Computed values

Calculations on SrGaZr2N4 (Cmcm) with r²SCAN yield a convex hull distance ΔE_hull of 75 meV/atom, a cohesive energy (E_coh) of 5.77 eV per atom, a density of states at the Fermi energy of 0.19 per eV per atom, a γ_band of 3.68 mJ/(mol K²) and a ρ of 6.19 g/cm3.

Calculations on HfIrAl (Cmcm) with r²SCAN yield a convex hull distance ΔE_hull of 15 meV/atom, a cohesive energy (E_coh) of 6.69 eV per atom, a density of states at the Fermi energy of 0.42 per eV per atom, a γ_band of 2.97 mJ/(mol K²), a ρ of 12.95 g/cm3 and a ΔH_f (incl. SOC) of -1.005 eV per atom.